Calculated properties

compound  symmetry  theory  E_f [eV per atom]
CsKLi2ZrS4  P2  r2SCAN+SOC  -1.62